Computed values

Calculations on tetragonal CaMgCo2H6 [#123] with DFT (r2SCAN) yield a density of 3.91 g/cm³, an energy above competing phases of 39 meV/atom and a cohesive energy of 3.08 eV/atom.

With DFT (r2SCAN), we obtain for cubic potassium hexachlorotungstate(IV) [#225] a density of 3.377 g/cm³, a mean distance to the nearest neighbour of 2.610 Å, a lattice constant a of 9.774 Å and a mean distance from the K site to its 12 nearest neighbours of 3.456 Å. Experiment gives it a = 9.88 Å (K2PtCl6 type).

Calculations on hexagonal HfCo3Si2 [#191] with DFT (PBE) yield a density of 8.94 g/cm³, an energy above competing phases of 27 meV/atom, a cohesive energy of 5.76 eV/atom and a states at Fermi level of 0.49 per eV per atom.

With r2SCAN+rVV10, we obtain for monoclinic Bi3SIBr2 [#12] a density of 6.54 g/cm³ and a cohesive energy of 2.66 eV/atom.

Calculations on tetragonal NaFeCoAs2 [#129] with DFT (r2SCAN) yield a density of 4.62 g/cm³, an energy above competing phases of 108 meV/atom, a cohesive energy of 3.49 eV/atom and a states at Fermi level of 0.34 per eV per atom.

With DFT (r2SCAN), we obtain for orthorhombic calcium plumbate [#55] a density of 6.04 g/cm³, an energy above competing phases of -41 meV/atom and a cohesive energy of 4.98 eV/atom.

With DFT (r2SCAN), we obtain for orthorhombic HfCoGe [#62] (no spin) a density of 11.49 g/cm³, a cohesive energy of 5.60 eV/atom and a states at Fermi level of 0.69 per eV per atom.

With r2SCAN+rVV10, we obtain for orthorhombic Li2SrNF [#63] a density of 3.04 g/cm³, an energy above competing phases of 34 meV/atom and a cohesive energy of 3.82 eV/atom.

Calculations on orthorhombic LiYRh4B4 [#22] with DFT (PBE) yield a density of 6.53 g/cm³, an energy above competing phases of 68 meV/atom, a cohesive energy of 5.91 eV/atom and a states at Fermi level of 0.19 per eV per atom.

Calculations on cubic LiMg7Sn4 [#215] with DFT (PBE) yield a density of 3.46 g/cm³, a cohesive energy of 2.27 eV/atom and a states at Fermi level of 0.26 per eV per atom.

With DFT (r2SCAN), we obtain for hexagonal MgTaN2 [#194] a density of 9.37 g/cm³, an energy above competing phases of 68 meV/atom, a cohesive energy of 6.11 eV/atom and a states at Fermi level of 0.22 per eV per atom.

Calculations on hexagonal RuRh6B3 [#186] (no spin) with DFT (r2SCAN) yield a density of 10.80 g/cm³, a cohesive energy of 5.99 eV/atom and a states at Fermi level of 1.09 per eV per atom.

Calculations on Ni9Se6S2 [Fm-3m] with DFT (PBE) yield a density of 6.26 g/cm³, an energy above competing phases of 4 meV/atom, a cohesive energy of 4.11 eV/atom and a states at Fermi level of 1.04 per eV per atom.

Calculations on tetragonal potassium tetrafluoroiodate [#140] with DFT (PBE) yield a density of 3.25 g/cm³ and a cohesive energy of 3.09 eV/atom.

With DFT (r2SCAN), we obtain for cubic SrPtSi [#198] a density of 7.48 g/cm³, a cohesive energy of 5.14 eV/atom and a states at Fermi level of 0.17 per eV per atom.

Calculations on rhombohedral Tl3SbS3 [#160] with DFT (r2SCAN) yield a density of 6.79 g/cm³, an energy above competing phases of -8 meV/atom and a cohesive energy of 2.96 eV/atom.